Computed values

[r²SCAN] Cu2Au2Sn (space group P4/mbm, tetragonal): electrons per atom (filled shells, Cu 3d) = 9.8, band centre from the Fermi level (filled shells, Cu 3d) = -2.92 eV, electrons per atom (filled shells, Au 5d) = 9.7, band centre from the Fermi level (filled shells, Au 5d) = -4.77 eV, electrons per atom (filled shells, Sn 5s) = 1.7, band centre from the Fermi level (filled shells, Sn 5s) = -7.30 eV
[r²SCAN] PdHf3S6 (space group R-3, rhombohedral): shear modulus = 24.6 GPa, Young's modulus = 65.1 GPa, Poisson ratio = 0.32, density = 6.73 g/cm³, hydrostatic bulk modulus = 59.4 GPa, universal anisotropy index = 5.6
[r2SCAN+rVV10] CrPSe3S (space group C2/m, monoclinic): energy above hull = 12 meV/atom, cohesive energy = 3.54 eV/atom, density = 4.34 g/cm³
[HSE06] Ba3ScB9O18 (space group P63/m): calculated band gap = 7.3 eV
[r²SCAN] Ba3Al2(PO4)4 (space group P-1, triclinic): hole mass (at 15° from [111]) = 14 m_e, hole mass (at 20° from [1−1−1]) = 29 m_e
[rev-vdW-DF2] Ru2SiP (space group P4/mmm, tetragonal): lowest optical phonon at the zone centre (negative if imaginary) = 126.4 cm⁻¹
[r²SCAN] Ba3InZr2O9 (space group P-3m1, trigonal): calculated band gap = 0.0 eV
[mBJ] HgCu2SiS2Se2 (space group Fmm2, orthorhombic): mean electron effective mass = 0.21 electron masses